First-principles data

We ran HSE06 + SOC on n-type conduction in molybdenum dioxydifluoride (Cmcm) and found that its S at carrier concentration 1e+18 cm⁻³ and T = 900 K is -746 uV/K, its S at carrier concentration 1e+19 cm⁻³ and T = 900 K is -548 uV/K, its S at carrier concentration 1e+20 cm⁻³ and T = 900 K is -351 uV/K and its S at carrier concentration 1e+21 cm⁻³ and T = 900 K is -172 uV/K.

We ran HSE06 + SOC on holes in the valence band of Sn2MgF6 (P21/c) and found that its S at carrier concentration 1e+18 cm⁻³ and T = 900 K is 817 uV/K, its S at carrier concentration 1e+19 cm⁻³ and T = 900 K is 619 uV/K, its S at carrier concentration 1e+20 cm⁻³ and T = 900 K is 420 uV/K and its S at carrier concentration 1e+21 cm⁻³ and T = 900 K is 219 uV/K.

When holes in the valence band of SnAg4P10 (R3m) is calculated with r²SCAN + SOC (remark: The undoped crystal's own electrons and holes change the coefficient by 10 μV/K or more up to 10²⁰ per cm³ at 300 K, up to 10²⁰ at 600 K and up to 10²⁰ at 900 K, and the second set's often at heavier doping and lower temperature too. Those values, of which some even have their sign reversed, hang on the overlap, and on giving electrons and holes the same relaxation time. r2SCAN can close a real gap. HSE06 gives these bands no gap), the S at carrier concentration 1e+18 cm⁻³ and T = 900 K is -11 uV/K, the S at carrier concentration 1e+19 cm⁻³ and T = 900 K is -6 uV/K, the S at carrier concentration 1e+20 cm⁻³ and T = 900 K is 33 uV/K and the S at carrier concentration 1e+21 cm⁻³ and T = 900 K is 73 uV/K.

We ran HSE06 + SOC on n-type conduction in Sn2Zn2As3P (C2) and found that its S at carrier concentration 1e+18 cm⁻³ and T = 900 K is -345 uV/K, its S at carrier concentration 1e+19 cm⁻³ and T = 900 K is -199 uV/K and its S at carrier concentration 1e+20 cm⁻³ and T = 900 K is -168 uV/K.